Computed values

formula & theory & remark & result \\
\hline
GaN/In0.125Ga0.875N on ZnO(10−10) & HSE06 with spin–orbit coupling & this method failed a lab check: barrier for holes & band offset VBM(first layer) − VBM(second layer) -0.026 eV \\
K0.5Ag0.5NbO3/SrSn0.5Ti0.5O3 on KTa0.5Sb0.5O3(001) & a dielectric-dependent hybrid with spin–orbit coupling & - & band offset VBM(first layer) − VBM(second layer) 0.707 eV; theoretical bandgap of the first layer 2.71 eV; theoretical bandgap of the second layer 5.24 eV \\
SrZr$_{x}$Sn$_{1-x}$O$_{3}$ (x = 0.5)/Ba$_{0.5}$Ca$_{0.5}$Hf$_{0.75}$Ge$_{0.25}$O$_{3}$ heterojunction grown on LaInO$_{3}$(001) & a dielectric-dependent hybrid with spin–orbit coupling & - & band offset VBM(first layer) − VBM(second layer) -0.180 eV; theoretical bandgap of the first layer 6.471 eV; theoretical bandgap of the second layer 5.777 eV \\
β-Al$_{1.25}$In$_{0.5}$Ga$_{0.25}$O$_{3}$/β-(In$_{x}$Ga$_{1-x}$)$_{2}$O$_{3}$ (x = 0.125) heterojunction grown on β-In$_{0.25}$Ga$_{1.75}$O$_{3}$(−201) & a dielectric-dependent hybrid with spin–orbit coupling & this method failed a lab check: barrier for holes & band offset VBM(first layer) − VBM(second layer) -0.115 eV \\
Al$_{x}$Ga$_{1-x}$N (x = 0.25)/GaN heterojunction grown on GaN(10−10) & HSE06 with spin–orbit coupling & this method failed a lab check: barrier for holes & band offset VBM(first layer) − VBM(second layer) -0.158 eV \\
BaZr$_{x}$Ge$_{1-x}$O$_{3}$ (x = 0.25)/PbHf$_{x}$Ti$_{1-x}$O$_{3}$ (x = 0.25) heterojunction grown on BaZr$_{0.25}$Ge$_{0.75}$O$_{3}$(001) & a dielectric-dependent hybrid with spin–orbit coupling & - & band offset VBM(first layer) − VBM(second layer) -1.088 eV; theoretical bandgap of the first layer 3.768 eV; theoretical bandgap of the second layer 2.500 eV \\
β-Ga2O3/β-Al0.75Ga1.25O3 on β-Al0.5In0.25Ga1.25O3(001) & a dielectric-dependent hybrid with spin–orbit coupling & this method failed a lab check: barrier for holes & band offset VBM(first layer) − VBM(second layer) 0.021 eV \\
LaScO$_{3}$/Sr$_{0.5}$Ca$_{0.5}$Zr$_{0.75}$Ti$_{0.25}$O$_{3}$ heterojunction grown on Sr$_{0.5}$Ca$_{0.5}$Zr$_{0.75}$Ti$_{0.25}$O$_{3}$(001) & a dielectric-dependent hybrid with spin–orbit coupling & - & band offset VBM(first layer) − VBM(second layer) 0.457 eV; theoretical bandgap of the first layer 6.188 eV; theoretical bandgap of the second layer 4.876 eV \\
β-(Al$_{x}$Ga$_{1-x}$)$_{2}$O$_{3}$ (x = 0.125)/β-Ga$_{2}$O$_{3}$ heterojunction grown on β-Ga$_{2}$O$_{3}$(001) & a dielectric-dependent hybrid with spin–orbit coupling & this method failed a lab check: barrier for holes & band offset VBM(first layer) − VBM(second layer) -0.014 eV \\
SrZrO$_{3}$/PbSnO$_{3}$ heterojunction grown on PbSnO$_{3}$(001) & a dielectric-dependent hybrid with spin–orbit coupling & - & band offset VBM(first layer) − VBM(second layer) -1.04 eV; theoretical bandgap of the first layer 5.91 eV; theoretical bandgap of the second layer 3.00 eV \\
β-(In$_{x}$Ga$_{1-x}$)$_{2}$O$_{3}$ (x = 0.25)/β-Al$_{x}$In$_{1-x}$GaO$_{3}$ (x = 0.5) heterojunction grown on β-In$_{0.5}$Ga$_{1.5}$O$_{3}$(−201) & a dielectric-dependent hybrid with spin–orbit coupling & this method failed a lab check: barrier for holes & band offset VBM(first layer) − VBM(second layer) -0.095 eV \\
BaSn$_{x}$Ge$_{1-x}$O$_{3}$ (x = 0.75)/SrZrO$_{3}$ heterojunction grown on SrZrO$_{3}$(001) & a dielectric-dependent hybrid with spin–orbit coupling & - & band offset VBM(first layer) − VBM(second layer) 0.225 eV; theoretical bandgap of the first layer 2.37 eV; theoretical bandgap of the second layer 5.93 eV \\
PbHfO$_{3}$/LaSc$_{x}$Y$_{1-x}$O$_{3}$ (x = 0.25) heterojunction grown on PbHfO$_{3}$(001) & a dielectric-dependent hybrid with spin–orbit coupling & - & band offset VBM(first layer) − VBM(second layer) 0.709 eV; theoretical bandgap of the first layer 3.484 eV; theoretical bandgap of the second layer 6.707 eV \\
NaSbO$_{3}$/NaTa$_{x}$Nb$_{1-x}$O$_{3}$ (x = 0.5) heterojunction grown on NaTa$_{0.5}$Nb$_{0.5}$O$_{3}$(001) & a dielectric-dependent hybrid with spin–orbit coupling & - & band offset VBM(first layer) − VBM(second layer) -0.528 eV; theoretical bandgap of the first layer 3.488 eV; theoretical bandgap of the second layer 3.959 eV \\
Mg$_{x}$Zn$_{1-x}$O (x = 0.3125)/ZnO heterojunction grown on Mg$_{0.3125}$Zn$_{0.6875}$O(0001) & HSE06 with spin–orbit coupling & this method failed a lab check: barrier for holes & band offset VBM(first layer) − VBM(second layer) -0.221 eV \\
GaAs/ZnS0.4375Te0.5625 on GaAs(110) & HSE06 with spin–orbit coupling & - & band offset VBM(first layer) − VBM(second layer) 0.322 eV; theoretical bandgap of the first layer 1.30 eV; theoretical bandgap of the second layer 2.04 eV \\